{"compound": "CaSc2O4", "space_group": "Pmmn", "method": "HSE06", "calculated minimum direct band gap [eV]": 5.34}